Simulation summary

1. Ba₅SeS₄ (Immm, #71), evaluated at temperature T = 300 K: r2SCAN+rVV10 phonon frequency at 50% of cumulative κ_lat (grain size 100 nm) 56 cm-1, phonon frequency at 90% of cumulative κ_lat (grain size 100 nm) 104 cm-1
2. C3H10BF4N (P21/m): r2SCAN+rVV10 electron effective mass 1.10 m0
3. BaCaPd₄Sn₂ (P6̄m2, #187), 119Sn Mössbauer effect: r2SCAN isomer shift (IS) at the Sn site relative to CaSnO₃ or SnO₂ 1.66 mm/s, Mössbauer quadrupole splitting of tin -1.41 mm/s, tin electric field gradient (Vzz) 17.0 ×10²¹ V/m², asymmetry parameter of the electric field gradient at Sn 0.00
4. SrMg₄Pd (Pmma, #51): r2SCAN distance between the nearest magnesium and palladium atoms 2.66 Å, distance between the nearest strontium and palladium atoms 3.16 Å
5. TlSnPS₄ (Pna2₁, #33): r2SCAN+rVV10 thallium electric field gradient (Vzz) 6.89 ×10²¹ V/m², asymmetry parameter of the electric field gradient at Tl 0.69, tin electric field gradient (Vzz) -7.15 ×10²¹ V/m², asymmetry parameter of the electric field gradient at Sn 0.30, phosphorus electric field gradient (Vzz) 1.04 ×10²¹ V/m², asymmetry parameter of the electric field gradient at P 0.78
6. KSnVO₅ (C2/c, #15): r2SCAN shifted to the HSE06 gap photon energy at which the direct absorption coefficient reaches 1 μm⁻¹ 4.39 eV, calculated E_onset − Eg 0.59 eV, photon energy at which the direct absorption coefficient reaches 10 μm⁻¹ 4.80 eV, direct optical absorption coefficient α at λ = 589 nm 0.00 per μm, limiting efficiency of a 0.5-micrometre-thick solar cell based on the direct absorption spectrum 0.0 %
7. SrCa2Ga4 (Immm): HSE06 incompressibility 40 GPa
8. C₃₄H₄₂Cl₂N₂ (P1̄, #2): r2SCAN+rVV10 energy above the convex hull 142 meV/atom, atomization energy per atom 4.76 eV/atom, density ρ 1.35 g/cm³
9. Ca₄AgO₅ (I4/m, #87): r2SCAN density ρ 4.29 g/cm³, ΔE vs. competing phases 40 meV/atom, atomization energy per atom 5.12 eV/atom, density of states at the Fermi level 0.45 per eV per atom
10. HfZrSbAs (P6₃mc, #186): r2SCAN Re εr at 633 nm wavelength 4.3, imaginary dielectric function ε2(633 nm) 17
11. Hf₂Ge (I4/mcm, #140), (001)-plane biaxial strain: -3%: r2SCAN+SOC near-Fermi-level density of states (DOS, window half-width ≈ 0.2 eV) 0.432 states/eV per atom, energy difference ΔE with respect to the unstrained lattice 35.66 meV/atom, average in-plane normal stress (+ tensile, − compressive) -9.957 GPa
12. ZnCr5S8 (I-4m2): r2SCAN modulus of rigidity (G) 39.3 GPa, modulus of elasticity 103 GPa, Poisson's ratio 0.31, density ρ 3.83 g/cm³, incompressibility K 91.3 GPa, universal anisotropy index A^U 0.28